Calculated properties

Task: estimate the r2SCAN with HSE06 band edges result for an Au/InP (110) Schottky junction (remark: this method failed a lab check: a barrier's change between two contacts on one III–V crystal; this method failed a lab check: a barrier's change between two nitrides or other such compounds on Si or Ge).
Answer: n-type Schottky barrier 0.53 eV and p-type Schottky barrier 0.81 eV
Experimentally, Au on InP has a Schottky barrier for electrons of 0.48 eV (n-type; same value quoted for several metals, Schottky diodes) and a Schottky barrier for holes of 0.77 eV (Fermi level above valence maximum at interface, from Schottky barrier data).

Q: What does r2SCAN with HSE06 band edges give for a PtSn/α-Ga2O3 (0001) Schottky junction (remark: this method failed its lab check)?
A: The n-type Schottky barrier is 1.61 eV and the p-type Schottky barrier is 3.02 eV.

Q: What does r2SCAN+rVV10 with HSE06 band edges give for R-3m B6O (10-11) contacted by P63/mmc AuSn (10-10) (remark: this method failed a lab check: a barrier's change between two metals on one substrate)?
A: The n-type Schottky barrier is 1.80 eV and the p-type Schottky barrier is 1.00 eV.

Q: What does r2SCAN with HSE06 band edges give for a ScB12/InGaP2 (110) Schottky junction (remark: this method failed its lab check)?
A: The n-type Schottky barrier is 0.40 eV and the p-type Schottky barrier is 1.34 eV.

Q: What does r2SCAN+rVV10 with HSE06 band edges give for P63mc GaN (11-20) contacted by Pm-3m LaZn (110) (remark: this method failed a lab check: a barrier's change between two metals on one substrate)?
A: The n-type Schottky barrier is 0.975 eV and the p-type Schottky barrier is 2.22 eV.

Task: estimate the r2SCAN+rVV10 with HSE06 band edges result for P-3m1 BaMg2Bi2 (0001) contacted by P63/mmc Zr (0001) (remark: this method failed a lab check: a barrier's change between two metals on one substrate).
Answer: n-type Schottky barrier 0.160 eV

Q: What does r2SCAN with HSE06 band edges give for a Ga/ZnTe (110) Schottky junction (remark: this method failed a lab check: a barrier's change between two contacts on one III–V crystal; this method failed a lab check: a barrier's change between two nitrides or other such compounds on Si or Ge)?
A: The n-type Schottky barrier is 1.04 eV and the p-type Schottky barrier is 0.92 eV.

Q: What does r2SCAN+rVV10 with HSE06 band edges give for Cu (111) on top of LiNbO3 (11−20)?
A: The n-type Schottky barrier is 0.743 eV.

Q: What does r2SCAN with HSE06 band edges give for a Zr2Rh/InGaP2 (110) Schottky junction (remark: this method failed its lab check)?
A: The n-type Schottky barrier is 0.74 eV and the p-type Schottky barrier is 1.00 eV.

Q: What does r2SCAN with HSE06 band edges give for a TiOs/6H-SiC (0001) Schottky junction (remark: this method failed its lab check)?
A: The n-type Schottky barrier is 1.07 eV and the p-type Schottky barrier is 1.84 eV.

Q: What does r2SCAN+rVV10 with HSE06 band edges give for Fm-3m LiF (100) contacted by Fm-3m Al (100) (remark: this method failed a lab check: a barrier's change between two metals on one substrate)?
A: The n-type Schottky barrier is 6.21 eV and the p-type Schottky barrier is 5.64 eV.

Q: What does r2SCAN give for S substituting for Si at the NiSi2(110)/Si(110) interface (sheet concentration of 1.59×10¹⁴ atoms/cm²) (remark: an idealized interface; this method failed its lab check)?
A: The electron Schottky barrier height is 0.24 eV and the hole Schottky barrier height is 0.54 eV.